r²SCAN, with a whole hole predicts that (NO2)PtF6 in Cmmm (remark: may be 1 to 2 eV off in a magnet with no gap) has a full-core-hole first-peak position in N 1s XAS of 405.75 eV, a N K-edge E_0 (first inflection, FCH) of 405.3 eV and a N K-edge XAS energy at maximum intensity, E_max (FCH) of 405.8 eV.